Simulation summary

According to r2SCAN+D3(BJ), SiGeSb2Se6 in R3 has a unit-cell volume (hexagonal axes) of 796.1 Å³ and a number of formula units Z of 3.